Simulation summary

When the 193Ir Mössbauer spectrum of Ni5IrTe12 (space group C2/m) is calculated with r²SCAN+rVV10, the δ<sub>IS</sub> (Ir, rel. to Ir metal) is -0.58 mm/s.

When rubidium sodium neptunium bromide (Rb<sub>2</sub>NaNpBr<sub>6</sub>) (space group P2<sub>1</sub>/c) is calculated with r²SCAN+U, the magnitude of the spin contribution to the neptunium magnetic moment in the presence of SOC is 3.65 μB and the total spin magnetization with SOC is 3.88 μB per formula unit.

When scandium aluminum boride (ScAl<sub>3</sub>B<sub>8</sub>) (space group P6/mmm) is calculated with PET-OMAD-S (machine-learned potential), the average volume per atom is 8.8 A^3/atom.

We ran r²SCAN+U on RbIn2UBr6 (space group R3) and found that its on-site magnetic moment m_U is 2.78 μB.

We ran DFT-r2SCAN on Ag2TcF6 (space group P42/mnm) and found that its average spin moment per Tc atom including induced moments is 3 μB.

We ran r²SCAN and r²SCAN+rVV10 on Ba4In2Te2S5 (space group P4/mbm) and found that its static relative permittivity is 13.4.

We ran r²SCAN+rVV10 with HSE06 band edges on Rb<sub>2</sub>HgO<sub>2</sub>(101) (I4/mmm) deposited on Cu<sub>3</sub>AsS<sub>4</sub>(010) (Pmn2<sub>1</sub>) and found that its valence band step from Cu<sub>3</sub>AsS<sub>4</sub> to Rb<sub>2</sub>HgO<sub>2</sub> is -0.0128 eV and its conduction band step from Cu<sub>3</sub>AsS<sub>4</sub> to Rb<sub>2</sub>HgO<sub>2</sub> is 2.41 eV.

We ran r²SCAN+rVV10 on CsTl2AgBr4 (space group Cmcm) and found that its formation energy is -1.07 eV/atom.

When La4Se3S (space group Pm-3m) is calculated with PET-OMAD-S (machine-learned potential), the formation energy is -1.91 eV/atom.

We ran DFT-r2SCAN on SnZnTeO<sub>6</sub> (space group P-31c) and found that its electron band mass is 0.24 mₑ.

When yttrium nickel platinum germanide (Y<sub>2</sub>Ni<sub>3</sub>PtGe<sub>4</sub>) (space group P-4m2) is calculated with DFT-r2SCAN, the Y 4d orbital occupancy per atom is 2.2, the occupied Y 4d band centre relative to E<sub>F</sub> is -2.88 eV, the Ni 3d orbital occupancy per atom is 8.9, the occupied Ni 3d band centre relative to E<sub>F</sub> is -2.37 eV, the Pt 5d orbital occupancy per atom is 9.0 and the occupied Pt 5d band centre relative to E<sub>F</sub> is -4.16 eV.

We ran HSE06 + SOC on SiGe (Ge fraction 0.75)/GeSn (Sn fraction 0.125) grown on Ge(001) and found that its valence band step from Ge<sub>0.875</sub>Sn<sub>0.125</sub> to Si<sub>0.25</sub>Ge<sub>0.75</sub> is -0.405 eV and its calculated energy gap of Si<sub>0.25</sub>Ge<sub>0.75</sub> is 0.788 eV.